Calculated properties

double perovskite tricalcium tungstate, Cl substituting for O, crystallographic site 4e at (0.26, 0.73, 0.43), synthesis conditions most favoring the defect
functional: r²SCAN with HSE06 band edges
remark: further charges may be stable
formation energy in the +1 charge state with the Fermi level at the valence band maximum: -1.89 eV